Calculated properties

compound	space group	theory	magnetisation [T]	lead of parallel spins over the best other order [meV per magnetic atom]
YMoO3	Pnma	r2SCAN+U	0.00	-59